First-principles data

tetragonal In4 Mg4 Sr1 (space group P4<sub>2</sub>/nmc) by r²SCAN -> resistivity times mean free path along worst axis 85.4 ×10⁻¹⁶ Ω m²
orthorhombic Ga1 O4 Ta1 (space group Cmmm), at a temperature of 300 K by r²SCAN -> lattice thermal conductivity 15 W/(m K), isotopically pure lattice thermal conductivity 15 W/(m K), lattice thermal conductivity in 100 nm grains 9.8 W/(m K), lattice thermal diffusivity 5.2 mm²/s, isochoric heat capacity 2.84 MJ/(m³ K), heat capacity weighted anharmonic linewidth percent of frequency 2.5